Computed values

amorphous Sn27.3Al7.3O65.5 by r2SCAN+rVV10 (remark: a learned potential made the glass) -> vibrational entropy at 300 K 2.20 k_B per atom, zero-point energy 73.1 meV/atom
monocalcium aluminate-II (CaAl2O4) by r2SCAN, harmonic, at constant volume -> harmonic heat capacity at 298 K by r2SCAN 119.7 J/(mol K) [experimental value: heat capacity 120.6 J/(mol K) (298 K)]
amorphous Ta52Mo38Ni10 by r²SCAN (remark: a learned potential made the glass; some cells are partly ordered) -> states at Fermi level 0.84 per eV per atom, bare Sommerfeld coefficient 2.4 ×10⁻⁴ k_B/K per atom
PtPdSi (#216) by PBEsol -> lowest optical phonon at the zone centre (negative if imaginary) 182.5 cm⁻¹, mean linear thermal expansion coefficient at 300 K 8.384 10⁻⁶/K, mean Grüneisen parameter at 300 K 2.077, heat capacity at constant pressure at 300 K 70.26 J/(mol K), entropy at 298.15 K 93.45 J/(mol K)